Q: What does PET-MAD, harmonic, on a structure that the potential relaxed and DFT didn't give for Cu3Zn3In (No. 11)?
A: The minimum optical mode frequency at Γ from a machine-learning force field (MLFF, imaginary modes negative) is 10 cm⁻¹, the highest zone-centre mode wavenumber from an ML force field neglecting LO/TO splitting is 235 cm⁻¹, the phonon ω_min over cell-doubling q (ML potential, < 0 if imaginary) is 4 cm⁻¹, the most negative phonon frequency (MLIP, 0 if no imaginary modes) is 0 cm⁻¹, the highest phonon frequency from a machine-learned interatomic potential is 235 cm⁻¹ and the average phonon frequency from a machine-learning interatomic potential is 138 cm⁻¹.